We ran PBE+U on GaRu2Gd2 in Cmce and found that its conventional cell volume (Z = 4) is 414.6 Å³.